Computed values

compound; space group; theory; unit-cell volume [Å³]; number of atoms in the cell
MgTaPt₆; No. 123; GGA-PBEsol; 121.3; 8